First-principles data

| compound | symmetry | theory | result | expt. |
|---|---|---|---|---|
| Ag3PO4 | Pmn21 | r2SCAN | energy above the convex hull 24 meV/atom; cohesive energy E_c 4.13 eV per atom; theoretical density 6.29 g/cm3 | Ag3PO4 (P-43n): density = 6.37 g/cm³ |
| PdAu2F8 | C2/m | r2SCAN+rVV10 | energy above the convex hull 112 meV/atom; cohesive energy E_c 2.89 eV per atom; theoretical density 6.95 g/cm3; formation enthalpy with spin-orbit coupling -1.156 eV per atom | - |
| C14H14ClNO6 | P-1 | r2SCAN+rVV10 | energy above the convex hull 237 meV/atom; cohesive energy E_c 4.93 eV per atom; theoretical density 1.64 g/cm3 | - |
| Rb3TaTe4 | I-43m | r2SCAN+rVV10 | energy above the convex hull 42 meV/atom; cohesive energy E_c 3.54 eV per atom; theoretical density 4.73 g/cm3; formation enthalpy with spin-orbit coupling -0.934 eV per atom | - |
| C10H12Cl2N4O2Zn | P-1 | r2SCAN+rVV10 | energy above the convex hull 219 meV/atom; cohesive energy E_c 4.65 eV per atom; theoretical density 1.83 g/cm3 | - |
| SrMnGe | P4/nmm | r2SCAN+rVV10 | energy above the convex hull 0.0 meV/atom; cohesive energy E_c 3.74 eV per atom; theoretical density 5.02 g/cm3 | - |
| Mn3Sn5Cl16 | P1 | r2SCAN+U+rVV10 | energy above the convex hull 65 meV/atom; theoretical density 3.21 g/cm3; formation enthalpy with spin-orbit coupling -1.257 eV per atom | - |
| KAsBr3 | C2/m | r2SCAN+rVV10 | energy above the convex hull 83 meV/atom; cohesive energy E_c 2.67 eV per atom; theoretical density 3.11 g/cm3 | - |
| Tl2HgSn3Br8 | R3m | r2SCAN+rVV10 | energy above the convex hull 138 meV/atom; cohesive energy E_c 2.67 eV per atom; theoretical density 4.88 g/cm3; formation enthalpy with spin-orbit coupling -0.651 eV per atom | - |
| NaLaNb4O12 | I4/mmm | r2SCAN | energy above the convex hull 35 meV/atom; cohesive energy E_c 6.61 eV per atom; theoretical density 4.93 g/cm3 | - |
| CsRb2NpBr6 | P21/c | r2SCAN+U | energy above the convex hull 28 meV/atom; theoretical density 3.97 g/cm3 | - |
| BaYb2Mo4O16 | C2/c | r2SCAN | energy above the convex hull 0.0 meV/atom; cohesive energy E_c 5.85 eV per atom; theoretical density 5.97 g/cm3; formation enthalpy with spin-orbit coupling -2.641 eV per atom | - |